Crystal	Space group	Functional	Result
Pt₅Pd₂Fe	P4/mmm	r²SCAN	unit cell volume 119.0 Å³; number of atoms in the cell 8
Bi₂Ni₉Mo	P4/mmm	PBEsol	unit cell volume 153.9 Å³; number of formula units Z 1; volume per atom 12.82 Å³
PbCuLa	P6₃mc	HSE06	unit cell volume (Z = 2) 153.4 Å³; volume per atom 25.57 Å³
Bi₅Sb₃S₁₂	Pm	r²SCAN	unit cell volume 518.2 Å³; number of formula units Z 1; volume per atom 25.91 Å³
Ag5Pd3Al	Imm2	CHGNet 0.3.0 (machine-learned potential)	unit cell volume 301.1 Å³; number of formula units Z 2
GaInPAs	R3m	PW91	unit cell volume (hexagonal axes) 306.8 Å³; number of formula units Z 3
RhFeTi₄	P4/mmm	AM05	unit cell volume 86.02 Å³; number of atoms in the cell 6; volume per atom 14.34 Å³
ordered Ta₀.₈Nb₀.₂W	P4/mmm	PET-OMat-S (machine-learned potential)	unit cell volume (10 atoms) 170.9 Å³; volume per atom 17.09 Å³
AuFrS	Cmcm	PET-MAD-S 1.6 (machine-learned potential)	unit cell volume (Z = 4) 430.7 Å³
RbCdF3	Pm-3m	CHGNet 0.3.0 (machine-learned potential)	unit cell volume 91.58 Å³; number of formula units Z 1
CsAcZnO3	P21/m	r²SCAN	unit cell volume 265.1 Å³; number of atoms in the cell 12
Rh₄Co₃FeAs₈	Cm	r²SCAN	unit cell volume (32 atoms) 462.2 Å³; volume per atom 14.44 Å³
PtTbAs	F-43m	PET-OMat-S (machine-learned potential)	unit cell volume 267.1 Å³; number of formula units Z 4; volume per atom 22.26 Å³
Be₄Li₂NaKP₄	C2/m	r²SCAN+rVV10	unit cell volume 391.6 Å³; number of formula units Z 2
NiLaSi₂	Cmcm	PET-OMat-S (machine-learned potential)	unit cell volume 288.2 Å³; number of formula units Z 4
Li5Fe4Co2As6	P4mm	r²SCAN	unit cell volume 271.7 Å³; number of formula units Z 1
PtCuSbO₆	P-31c	r²SCAN	unit cell volume (Z = 2) 196.6 Å³
PbMg₂GePAs₃	P1	r²SCAN	unit cell volume 209.4 Å³; number of atoms in the cell 8
Au4AgIn	C2/m	r²SCAN	unit cell volume (Z = 2) 216.8 Å³
Tb2S3	Pnma	HSE06	unit cell volume (Z = 4) 433.2 Å³; volume per atom 21.66 Å³
Sn₂V₃Ta₃	R32	r²SCAN	unit cell volume (hexagonal axes) 407.8 Å³; number of formula units Z 3; volume per atom 16.99 Å³
Zn2PbO4	Fd-3m	PBEsol	unit cell volume 679.9 Å³; number of atoms in the cell 56
ordered Ba₀.₅Sr₀.₅AuSF	P4mm	HSE06	unit cell volume (8 atoms) 158.8 Å³; volume per atom 19.86 Å³
TaZrSi	Pnma	MACE-MPA-0 (machine-learned potential)	unit cell volume (Z = 4) 214.3 Å³
Cu₂Ni₃Hf₂	C2/m	r²SCAN	unit cell volume (14 atoms) 193.1 Å³; volume per atom 13.79 Å³
Al₈YLa₃	R3m	r²SCAN	unit cell volume (hexagonal axes, 36 atoms) 787.3 Å³
rock salt GaN	-	r²SCAN	unit cell volume 74.99 Å³; number of formula units Z 4
Cd₃RbCsTe₄	Ima2	r²SCAN+rVV10	unit cell volume (Z = 4) 1334 Å³
BiSBr	P-3m1	rev-vdW-DF2	unit cell volume (Z = 2) 179.0 Å³
AgAuIn₂	Fm-3m	r²SCAN+SOC	unit cell volume (Z = 4) 328.2 Å³
AgCsI₃	I4/mmm	r²SCAN+rVV10	unit cell volume (20 atoms) 779.8 Å³; volume per atom 38.99 Å³
MnNiTi2O6	R3	rigid-ion Morse (force field)	unit cell volume (hexagonal axes) 323.7 Å³; number of formula units Z 3